First-principles data

With r²SCAN with independent particles and HSE06's gap, where absorption reaches 1 per μm, we obtain for magnesium zinc selenide (MgZnSe₂) (Pmn2₁) an E(α = 1 μm⁻¹) of 2.93 eV.